Computed values

Compound  Space group  System  Theory  Result
Cr₃Pt₅  Cmmm, #65  -  r2SCAN  largest site-resolved magnetic moment 3.09 Bohr magnetons; magnetisation μ0M 0.32 T; modulus of the electron spin polarization P(EF) 28 %; energy by which FM order is favored over the best competing order -231 meV per magnetic atom
Ba2AuP  Fm-3m  (110) surface  r2SCAN+rVV10  surface energy σ 0.70 J m⁻²
B₂MnV₂  P4/mbm, #127  -  r2SCAN  main component Vzz of the EFG tensor at V -1.05 ×10²¹ V/m²; asymmetry parameter of the electric field gradient at V 0.41; absolute value of the nuclear quadrupole coupling constant of vanadium 1.32 MHz; frequency of the uppermost V NQR line 0.278 MHz; main component Vzz of the EFG tensor at Mn 2.88 ×10²¹ V/m²; asymmetry parameter of the electric field gradient at Mn 0.00
C24H30Ho2O18P6  P-1  -  r2SCAN+rVV10  hole effective mass mh* at 4° from [010] 2.1 m_e; mh* along [101̄] 24 m_e; m*h (19° off [11̄1]) 31 m_e